Calculated properties

When a sheet of ZrTe2 (R-3m) (4 layers) is calculated with r2SCAN+D3(BJ), the cleavage energy is 0.34 J/m2.
We ran r2SCAN+rVV10 on rhombohedral PtTe (R-3m, #166) and found that its mean on site force constant (Pt) is 187 N/m and its mean on site force constant (Te) is 136 N/m.